{"compound": "monoclinic ScAlN2", "space_group": "Cm, monoclinic", "method": "PET-MAD-S 1.6+D3(BJ) (machine-learned potential)", "volume of the unit cell (24 atoms) [Å³]": 231.6}
{"compound": "hexagonal Rb2Nb3Tc3Te6", "space_group": "P-6, hexagonal", "method": "DFT-r2SCAN", "conventional cell volume [Å³]": 405.7, "number of formula units Z": 1}
{"compound": "trigonal hafnium silicon telluride", "space_group": "P-3m1, trigonal", "method": "r2SCAN+D4", "cell volume V [Å³]": 139.2, "number of atoms in the cell": 6, "volume per atom [Å³]": 23.20}
{"compound": "RhCo3P", "space_group": "Pm-3m", "method": "SCAN+rVV10", "cell volume (5 atoms) [Å³]": 66.74}
{"compound": "orthorhombic CsZr2Te6", "space_group": "Immm, orthorhombic", "method": "DFT (LDA)", "unit-cell volume [Å³]": 563.8, "number of formula units Z": 2}
{"compound": "monoclinic Cs3YSb2Te6", "space_group": "C2/m, monoclinic", "method": "r2SCAN+rVV10", "volume of the unit cell [Å³]": 935.8, "number of formula units Z": 2}
{"compound": "orthorhombic GaAlO3", "space_group": "Pmn2_1, orthorhombic", "method": "DFT-PBEsol", "unit cell volume (Z = 2) [Å³]": 143.0, "volume per atom [Å³]": 14.30}
{"compound": "monoclinic CaGa2SiO6", "space_group": "Cc, monoclinic", "method": "DFT-PBEsol", "conventional cell volume (Z = 4) [Å³]": 447.9, "volume per atom [Å³]": 11.20}
{"compound": "orthorhombic CaAlSnN3", "space_group": "Pmn2_1, orthorhombic", "method": "DFT-HSE06", "unit cell volume (24 atoms) [Å³]": 337.2}
{"compound": "Ga2SnSi3O11", "space_group": "P1", "method": "r2SCAN+D3(BJ)", "cell volume [Å³]": 229.1, "number of formula units Z": 1, "volume per atom [Å³]": 13.48}
{"compound": "tetragonal Ba4CuO5", "space_group": "I4/m, tetragonal", "method": "DFT-r2SCAN", "volume of the conventional unit cell [Å³]": 372.7, "number of atoms in the cell": 20}
{"compound": "CaSc2Se4", "space_group": "I422", "method": "DFT-r2SCAN", "cell volume [Å³]": 386.8, "number of formula units Z": 2, "volume per atom [Å³]": 27.63}
{"compound": "tetragonal Lu4FeCd3", "space_group": "P4/mmm, tetragonal", "method": "GAM", "cell volume V (8 atoms) [Å³]": 194.2}
{"compound": "rhombohedral gallium(III) selenide", "space_group": "R-3c, rhombohedral", "method": "DFT-PBEsol", "unit cell volume (hexagonal axes) [Å³]": 638.0, "number of formula units Z": 6}
{"compound": "tetragonal Zn2SeTe", "space_group": "P-4m2, tetragonal", "method": "PET-MAD-S 1.6 (machine-learned potential)", "unit cell volume [Å³]": 102.2, "number of atoms in the cell": 4, "volume per atom [Å³]": 25.55}
{"compound": "tetragonal iron trigallide", "space_group": "P4_2/mnm, tetragonal", "method": "DFT-PBE", "unit cell volume [Å³]": 257.8, "number of formula units Z": 4}
{"compound": "orthorhombic Ba2Mg2Al5Ga", "space_group": "C222, orthorhombic", "method": "r2SCAN+D3(BJ)-ATM", "volume of the unit cell [Å³]": 492.4, "number of formula units Z": 2}
{"compound": "triclinic TlFe2AuCl8", "space_group": "P-1, triclinic", "method": "r2SCAN+U+rVV10", "unit cell volume [Å³]": 322.3, "number of atoms in the cell": 12}
{"compound": "Mg2CdO3", "space_group": "Immm", "method": "r2SCAN+D3(BJ)", "unit cell volume [Å³]": 126.7, "number of atoms in the cell": 12}
{"compound": "monoclinic Zn2HgSeTe2", "space_group": "Cm, monoclinic", "method": "MACE-MPA-0 (machine-learned potential)", "unit cell volume [Å³]": 358.1, "number of atoms in the cell": 12}
{"compound": "monoclinic Sc4SnO8", "space_group": "C2/m, monoclinic", "method": "rigid-ion Morse (force field)", "remark": "doubtful: it relaxed to a cell whose proportions differ from the given one's by over 8%", "cell volume [Å³]": 357.4, "number of formula units Z": 2}
{"compound": "tetragonal VMnZn", "space_group": "I4mm, tetragonal", "method": "MACE-MPA-0 (machine-learned potential)", "unit cell volume [Å³]": 77.91, "number of atoms in the cell": 6}
{"compound": "SnSiC", "space_group": "I-4m2", "method": "DFT-PBEsol", "remark": "doubtful: it relaxed to a cell whose proportions differ from the given one's by over 8%", "cell volume V [Å³]": 199.8, "number of atoms in the cell": 12}
{"compound": "hexagonal Cu3Sn", "space_group": "P6_3/mmc, hexagonal", "method": "PBE+rVV10L", "cell volume (Z = 2) [Å³]": 115.2, "volume per atom [Å³]": 14.40}